Simulation summary

Q: What does r²SCAN+rVV10 give for orthorhombic CsGdCdSe3 (space group Cmcm) (remark: in its own antiferromagnetic order)?
A: The total magnetic moment is 0.00 μB per formula unit.

Q: What does r2SCAN give for cubic YWN3 (space group Ia-3)?
A: The total magnetic moment is 0.00 μB per formula unit.

Task: estimate the r²SCAN+U result for tetragonal Cr2VO6 (space group P4_2/mnm).
Answer: total magnetic moment 5.00 μB per formula unit

Task: estimate the r2SCAN result for rhombohedral Li3Nb2N4 (space group R-3m).
Answer: total magnetic moment 0.00 μB per formula unit

Task: estimate the r²SCAN+rVV10 result for NbOCl2 (space group Pmn21).
Answer: total magnetic moment 0.00 μB per formula unit

Task: estimate the r2SCAN result for AgHgRu2O7 (space group Imma) (remark: the magnetic order is undecided).
Answer: total magnetic moment 0.00 μB per formula unit

Q: What does HSE12s give for tetragonal CoNi2Cu (space group P4/mmm) (remark: doubtful: the cells may be in different spin or electronic states, so their differences needn't come from the stated change)?
A: The total magnetic moment is 3.86 μB per formula unit.

Task: estimate the r²SCAN+rVV10 result for Zr2PtSb4 (space group Pm).
Answer: total magnetic moment 0.00 μB per formula unit